First-principles data

[PBEsol] YMn6Ga2Sn4 (space group P6/mmm), Pb substituting for Sn (8-fold site), 1 in 12: density of electronic states g(E) within roughly 0.4 eV on either side of the Fermi level = 0.776 states/eV per atom, degree of spin polarisation around EF = -8.90 %, net μ_spin per cell = 37.79 μB, maximum spin magnetic moment on a single atom = 2.332 μB
[r2SCAN] Zn3RhLa4 (space group P4/mmm, no. 123): unscreened intraband plasma energy = 3.55 eV, unscreened plasma energy (minimum over polarisation directions) = 2.83 eV, position of the lowest plasmon resonance = 11.58 eV, localized surface plasmon resonance quality factor −ε1/ε2 at 633 nm = 0.12, percentage of solar radiation absorbed by an opaque slab = 39 %, visible light transmission (VLT) through a 10 nm film = 22 %
[r2SCAN] thiospinel magnesium thiochromite: effective mass of electrons = 0.77 m₀
[mBJ] ordered MgSb0.5As1.5 (space group Cmc2_1, no. 36), at 2 GPa: calculated E_gap = 1.07 eV
[r2SCAN] ZnMg3Li (space group Cmcm, no. 63): L* = 91, a* value = -1, colour coordinate b* = -2, colour coordinate C* (CIELAB) = 2
[r2SCAN] Co3Nb2Si (space group P6_3/mmc, no. 194): DOS at the Fermi level = 0.97 per eV per atom
[r2SCAN] AlCu4Ca2Ge3 (space group P-4m2, no. 115): optical absorption per unit volume of a small spherical particle in water between 400 and 700 nm = 25 μm²/μm³, optical absorption per unit volume of a small spherical particle in water between 700 and 1350 nm = 6.2 μm²/μm³
[HSE06 + SOC] plumboselite (Pb3O5Se) (space group Cmc2_1, no. 36), electron transport: Seebeck coefficient (1e+18 cm⁻³ doping, 900 K) = -692 uV/K, Seebeck coefficient (1e+19 cm⁻³ doping, 900 K) = -495 uV/K, Seebeck coefficient (1e+20 cm⁻³ doping, 900 K) = -306 uV/K, Seebeck coefficient (1e+21 cm⁻³ doping, 900 K) = -143 uV/K
[r2SCAN with HSE06 band edges] perovskite KMgF3 (space group Pm-3m), interstitial Mg (remark: further charges may be stable): number of singly occupied orbitals in the +2 charge state = 0.00, number of singly occupied orbitals in the +1 charge state = 1, number of singly occupied orbitals in the 0 charge state = 0.00
[r2SCAN] V4GeC2P (space group P-6m2): EFG tensor eigenvalue Vzz for Ge = -17.3 ×10²¹ V/m², electric field gradient asymmetry η at the germanium nucleus = 0.00, Ge quadrupolar coupling constant CQ (absolute value) = 81.9 MHz, Ge NQR frequency ν_NQR (highest line) = 13.6 MHz, EFG tensor eigenvalue Vzz for C = 0.23 ×10²¹ V/m², electric field gradient asymmetry η at the carbon nucleus = 0.00
[r2SCAN] InPt3Sb2 (space group Cmcm, no. 63): EFG tensor eigenvalue Vzz for In = 7.89 ×10²¹ V/m², electric field gradient asymmetry η at the indium nucleus = 0.47, In quadrupolar coupling constant CQ (absolute value) = 147 MHz, In NQR frequency ν_NQR (highest line) = 24.1 MHz
[HSE06] V8O15 (space group P-1, no. 2): calculated lowest direct bandgap = 1.03 eV
[r2SCAN shifted to the HSE06 gap] ReBa2TlN4 (space group P2_1/m, no. 11): principal refractive index at 589 nm (axis inclined 21° to c) = 2.67, refractive index at 589 nm for light polarized along b = 2.74, refractive index for 589 nm light polarised at an angle of 15° to the a-axis = 2.75
[r2SCAN] ZnCuRhLa (space group R3m, no. 160): L* = 80, a* value = 1, colour coordinate b* = 2, colour coordinate C* (CIELAB) = 2
[r2SCAN] (101) TaCu6O8 surface (space group I422, no. 97): specific surface energy = 0.58 J m-2
[r2SCAN] Hf6Co16Si7 (space group Fm-3m): DOS at the Fermi level = 0.39 per eV per atom
[PBEsol] (11-20) VHf2CN2 surface (space group P3m1, no. 156), 6.3 Å film: density of electronic states g(E) within roughly 0.2 eV on either side of the Fermi level = 0.483 states/eV per atom
[r2SCAN+rVV10] CuC4N2H4Cl2 (space group C2/m, no. 12): hull distance = 218 meV per atom, cohesive energy = 4.56 eV atom⁻¹, density ρ = 2.44 g/cm³
[r2SCAN + SOC] K2La2O7B2 (space group P2_1/c, no. 14): spin-orbit-induced spin splitting in the valence band = 0.00 meV, valence-band spin-splitting coefficient α = 0.00 eV Å, spin-splitting energy ΔE (CB) = 0.00 meV, conduction band spin splitting parameter αc = 0.00 eV Å
[r2SCAN+U] Ni7P6O24 (space group P-1, no. 2): formation enthalpy = -1.86 eV atom⁻¹
[vdW-DF2] GaPt2Hg2 (space group Immm, no. 71) (remark: doubtful: it includes the strain energy of another functional's geometry): formation enthalpy = 0.08 eV atom⁻¹
[r2SCAN+rVV10 with HSE06 band edges] C2/c LaNbO4(110) on R-3 TiNb3O6(11-20): valence-band offset (LaNbO4 minus TiNb3O6) = -1.81 eV, conduction-band offset (LaNbO4 minus TiNb3O6) = 2.10 eV
[r2SCAN+D4] LiZn2GaS4 (space group I-42m) (remark: without LO-TO splitting): highest optical phonon frequency at Γ = 409 cm^-1
[r2SCAN+rVV10] Fr2MnPo2 (space group Ibam): magnetization M = 0.00 Bohr magnetons per atom
[r2SCAN+U] U3Rb3Ge2O13 (space group P-62c, no. 190): magnetization M = 0.00 Bohr magnetons per atom
[HSE06, on the structure from r2SCAN+U] V2In2O7 (space group Fd-3m, no. 227): ε∞ = 6.10
[r2SCAN] Y5Ni2Au (space group I4/mcm): EFG tensor eigenvalue Vzz for Ni = -4.02 ×10²¹ V/m², electric field gradient asymmetry η at the nickel nucleus = 0.34, Ni quadrupolar coupling constant CQ (absolute value) = 15.7 MHz, Ni NQR frequency ν_NQR (highest line) = 8.01 MHz
[r2SCAN+rVV10] (Hf0.5Si0.5)O2 glass (remark: a learned potential made the glass): density ρ = 5.676 g/cm³, Young's modulus = 101.618 GPa, average cation coordination = 5.039, mean nearest-neighbour bond distance = 1.901 Å, E_form = -3.291 eV atom⁻¹
[PET-MAD-S 1.6 (machine-learned potential)] SnGe3Si10 (space group R3m, no. 160): polycrystalline shear modulus in the Voigt-Reuss-Hill approximation = 47.70 GPa, VRH-averaged elastic modulus E = 119.1 GPa, C11 = 148.6 GPa, C12 = 47.81 GPa, C13 = 38.58 GPa, C33 = 164.5 GPa
[PBEsol] ordered SnS1.75Se0.25 (space group R3m, no. 160), at 6 GPa: lowest optical-branch frequency at the BZ center (negative for an imaginary mode) = 49.07 cm^-1, mean κ_lat (T = 300 K) = 7.227 W/(m·K), lattice thermal conductivity perpendicular to the c axis at 300 K = 6.939 W/(m·K), lattice thermal conductivity κL along c at 300 K = 7.802 W/(m·K), mean κ_lat of the monoisotopic crystal at T = 300 K = 7.372 W/(m·K)
[r2SCAN] B2 ScIr (space group Pm-3m): magnetization M = 0.00 Bohr magnetons per atom
[r2SCAN] SnCdSb2 (space group I-42d, no. 122), -1.2% biaxial strain in the (100) plane: E(ε) − E(0) = 1.821 meV per atom, average in-plane normal stress (+ tensile, − compressive) = -0.704 GPa